Simulation summary

[r2SCAN] CrFrSe₂ (R3̄m): volume of the unit cell (hexagonal axes, 12 atoms) = 327.0 Å³, volume per atom = 27.25 Å³